Calculated properties

[r2SCAN] TaGe (Pnma, orthorhombic), (110) surface plane: workfunction = 4.53 eV
[r2SCAN] Ag₃La₅ (I4/mcm, tetragonal), (001) surface plane: workfunction = 3.23 eV
[EV93] B2 AlOs, (110) surface plane, 10.6 Å film: workfunction = 4.42 eV
[r2SCAN] AlMn₆Si (C2/m, monoclinic), (31-2) surface plane: workfunction = 4.43 eV
[r2SCAN+rVV10] Be₄Sb₂Te₃ (I4₁/amd, tetragonal), (101) surface plane: workfunction = 5.06 eV
[r2SCAN+rVV10] SrBi2 (Cmcm), (010) surface: workfunction = 3.34 eV
[r2SCAN] CaPd3V4O12 (Im-3), (110) surface, ending in 2 O over O: workfunction = 5.18 eV
[LDA] Sc₅GeS₅, thin (100)-oriented layer, about 11 Å thick (on the ordered crystal's own axes), with Y for the outermost Sc: workfunction = 3.56 eV
[PBEsol] Ir₂ErLa (P4/mmm, tetragonal), (210) surface plane: workfunction = 3.10 eV
[r2SCAN] iron monoboride (FeB) (Cmcm, orthorhombic), (001) surface plane, terminated by FeB over FeB: workfunction = 4.83 eV; vs measured: FeB (Pnma): work function = 3.6 eV
[AM05] Ni₂W (P6/mmm, hexagonal), (10-10) surface plane, 14.0 Å film: workfunction = 4.49 eV
[r2SCAN] A15 PtMo₃ (Pm-3n, cubic), (110) surface plane, terminated by Mo over Mo and Mo: workfunction = 3.77 eV
[r2SCAN] dimolybdenum boride (Mo₂B) (Fddd, orthorhombic), (012) surface plane: workfunction = 4.37 eV
[r2SCAN+D3(BJ)] TaSn2Se6 (C2/m), sheet, 2 layers: workfunction = 5.34 eV
[HSE06] Zr₂Hf₄CN₅ (C2/m, monoclinic), (010) surface plane, 4.8 Å film: workfunction = 3.19 eV
[HSE06] In₂Ba₃Ge₂ (Immm, orthorhombic), (100) surface plane, 8.9 Å film: workfunction = 3.01 eV
[r2SCAN] TbIrSi (Pnma), (101) surface: workfunction = 2.85 eV
[PBEsol] ZrTaCo2 (P21/m), (210) surface, no spin: workfunction = 4.31 eV
[r2SCAN] Pd₂₁Ge₈ (I4₁/a, tetragonal), (110) surface plane, terminated by Pd₃Ge over Pd: workfunction = 4.65 eV
[r2SCAN] InNi₂Sc₆ (Immm, orthorhombic), (111) surface plane, no spin: workfunction = 3.63 eV
[r2SCAN+SOC] Ga₂Au₂MgSr (P-3m1, trigonal), (10-10) surface plane, 7.7 Å film: workfunction = 3.41 eV
[r2SCAN] AlAu₄Mg (C2/m, monoclinic), (20-1) surface plane, terminated by Au over Mg: workfunction = 4.68 eV
[r2SCAN] Ti₁₃Pt₂N₁₂ (P-3m1, trigonal), (0001) surface plane: workfunction = 4.32 eV
[r2SCAN] PdSn3 (Cmce), (001) surface, ending in half a plane of Pd over 3 Sn: workfunction = 4.33 eV